According to HSE06 hybrid DFT, a native Bi interstitial (Biᵢ) in sillenite-type Bi₁₂TiO₂₀ has a (3+/+) charge transition level above the VBM of 2.57 eV and a (3+/+) charge transition level below the CBM of 0.96 eV.
At the HSE06 hybrid DFT level, a H interstitial defect (Hᵢ) in MgSn₂O₅ [Cmcm] shows a (+/0) charge transition level above the VBM of 3.55 eV and a (+/0) charge transition level below the CBM of 0.05 eV.
At the r²SCAN+rVV10 with HSE06 band edges level, a vacant P site (VP) in K₃AlP₂ [P-1] (crystallographic site 2i, (x, y, z) = (0.41, 0.41, 0.96)) (remark: further charges may be stable) shows a (3+/2+) charge transition level above the VBM of 0.19 eV, a (3+/2+) charge transition level below the CBM of 1.22 eV, a (2+/+) charge transition level above the VBM of 0.71 eV, a (2+/+) charge transition level below the CBM of 0.70 eV, a (+/0) charge transition level above the VBM of 1.36 eV and a (+/0) charge transition level below the CBM of 0.04 eV.
According to r2SCAN meta-GGA, a complex of Cl at the Te position and Al at the Zn position (ClTe–AlZn) in sphalerite zinc telluride (remark: the host may rearrange around Al_Zn–Cl_Te(0); Al_Zn–Cl_Te(-2) can rearrange into a lower defect; the host may rearrange around Al_Zn–Cl_Te(-2); Al_Zn–Cl_Te can rearrange into a lower defect) has a (0/2−) charge transition level above the VBM of 1.78 eV.
At the r²SCAN with HSE06 band edges level, O at the As position (OAs) in CdSiAsP [I2₁2₁2₁] shows a (+/−) charge transition level above the VBM of 1.06 eV and a (+/−) charge transition level below the CBM of 0.79 eV.
At the HSE06 hybrid DFT level, Si at the Ga position (SiGa) in Ga₂Te₃ (gallium sesquitelluride) [Cc] (Wyckoff position 4a (0.03, 0.25, 0.5)) shows a (+/−) charge transition level above the VBM of 1.06 eV and a (+/−) charge transition level below the CBM of 0.29 eV.
According to HSE06 hybrid DFT, a vacant Pt site (VPt) in Rb₂PtCl₆ (rubidium chloroplatinate) [Fm-3m] has a (2+/+) charge transition level above the VBM of 0.62 eV, a (2+/+) charge transition level below the CBM of 2.54 eV, a (+/0) charge transition level above the VBM of 1.23 eV, a (+/0) charge transition level below the CBM of 1.92 eV, a (0/−) charge transition level above the VBM of 2.26 eV and a (0/−) charge transition level below the CBM of 0.90 eV.
According to DD-RSH-CAM, a vacant P site (VP) in ZnSnAsP [I2₁2₁2₁] has a (+/0) charge transition level above the VBM of 0.48 eV, a (+/0) charge transition level below the CBM of 0.73 eV, a (0/−) charge transition level above the VBM of 0.73 eV and a (0/−) charge transition level below the CBM of 0.48 eV.